DFT results

Formula & Space group & Method & Result \\
\hline
triclinic NaAuI$_{4}$O$_{12}$ & P1 & r2SCAN meta-GGA & hole mass (at 6° from c) 4.0 m_e; hole mass (at 2° from the normal to the ac plane) 8.3 m_e; hole mass (at 12° from a) 22 m_e \\
monoclinic SrLiBr$_{3}$ & C2/c & r2SCAN+rVV10 & hole mass (along b) 1.3 m_e; hole mass (at 9° from c) 2.7 m_e; hole mass (at 9° from the normal to the bc plane) 9.6 m_e \\
trigonal Nb$_{4}$Mn$_{6}$MgO$_{18}$ & P3 & r2SCAN+U & hole mass (in the ab plane) 6.6 m_e \\
triclinic C$_{10}$H$_{9}$Cl$_{2}$NO$_{3}$ & P-1 & r2SCAN+rVV10 & hole mass (at 2° from a) 5.0 m_e; hole mass (at 11° from [1−1−1]) 29 m_e; hole mass (at 15° from [01−1]) 42 m_e \\
CsKZn2Sb2 & P-3m1 & r2SCAN+rVV10 & hole mass (in the ab plane) 0.24 m_e; hole mass (along c) 5.4 m_e \\
monoclinic Ti$_{2}$Li$_{3}$NaO$_{6}$ & C2/m & r2SCAN meta-GGA & hole mass (along a) 1.0 m_e; hole mass (along b) 2.2 m_e; hole mass (normal to the ab plane) 4.8 m_e \\
tetragonal ZnHgS$_{2}$ & P-4m2 & r2SCAN meta-GGA & hole mass (in the ab plane) 0.62 m_e; hole mass (along c) 0.74 m_e \\
NaPaOS2 & Cmcm & r2SCAN meta-GGA & hole mass (along c) 0.31 m_e; hole mass (along a) 1.6 m_e; hole mass (along b) 8.4 m_e \\
triclinic Ti$_{2}$ON$_{2}$ & P1 & r2SCAN meta-GGA & hole mass (at 13° from [101]) 1.6 m_e; hole mass (at 17° from [110]) 2.5 m_e; hole mass (at 11° from [011]) 3.3 m_e \\
trigonal CoBaIO$_{6}$ & P312 & r2SCAN meta-GGA & hole mass (in the ab plane) 14 m_e; hole mass (along c) 14 m_e \\
tetragonal GaLaO$_{2}$S & P4mm & r2SCAN meta-GGA & hole mass (in the ab plane) 1.1 m_e; hole mass (along c) 31 m_e \\
ZnAl2S4 & P-42m & r2SCAN meta-GGA & hole mass (in the ab plane) 0.86 m_e; hole mass (along c) 5.0 m_e \\
monoclinic PmTl$_{3}$Se$_{3}$ & P2$_{1}$/m & r2SCAN+rVV10 & hole mass (along a) 0.32 m_e; hole mass (along b) 0.34 m_e \\
C12H8CoN2O6 & C2/c & r2SCAN+rVV10 & hole mass (along b) 37 m_e \\
trigonal Be$_{2}$Tl$_{3}$KF$_{8}$ & P-3m1 & r2SCAN meta-GGA & hole mass (in the ab plane) 2.6 m_e; hole mass (along c) 5.0 m_e \\
MgZnGeO4 & P4122 & r2SCAN meta-GGA & hole mass (in the ab plane) 1.6 m_e; hole mass (along c) 31 m_e \\
monoclinic (C$_{3}$H$_{6}$O)(Br$_{2}$) & C2/c & r2SCAN+rVV10 & hole mass (along [101]) 0.88 m_e; hole mass (along b) 4.9 m_e; hole mass (at 23° from [10−1]) 31 m_e \\
rhombohedral RbSbTe$_{2}$ & R-3m & r2SCAN+rVV10 & hole mass (in the ab plane) 0.65 m_e; hole mass (along c) 12 m_e \\
monoclinic TiCrAgS$_{4}$ & P2 & r2SCAN meta-GGA & hole mass (at 7° from the normal to the bc plane) 0.22 m_e; hole mass (at 7° from c) 0.72 m_e; hole mass (along b) 0.87 m_e \\
LiCrGe2O6 & C2/c & r2SCAN+U & hole mass (along b) 3.7 m_e; hole mass (at 2° from c) 11 m_e; hole mass (at 2° from the normal to the bc plane) 35 m_e \\
KBeAcF6 & P21/m & r2SCAN meta-GGA & hole mass (along b) 3.1 m_e; hole mass (at 3° from [10−1]) 19 m_e; hole mass (at 10° from [101]) 30 m_e \\
monoclinic Ac$_{2}$PrCs$_{3}$Se$_{6}$ & C2/m & r2SCAN+rVV10 & hole mass (along a) 0.97 m_e; hole mass (along b) 0.98 m_e; hole mass (normal to the ab plane) 3.0 m_e \\
tetragonal PrKTe$_{4}$ & P4/nbm & r2SCAN+rVV10 & hole mass (in the ab plane) 0.26 m_e; hole mass (along c) 14 m_e \\
FeRhI6 & P-31m & r2SCAN+U+rVV10 & hole mass (in the ab plane) 1.2 m_e; hole mass (along c) 1.6 m_e \\